[HSEsol] RbIBr2 (space group R-3m): average electron effective mass = 0.68 m₀